Calculated properties

Calculations on a rhombohedral Bi (01-12)/cubic NbRuSb (110) Schottky contact with r2SCAN+rVV10 with HSE06 band edges (remark: this method failed a lab check: a barrier's change between two metals on one substrate) yield a ΦBn of 0.294 eV and a ΦBp of 0.699 eV.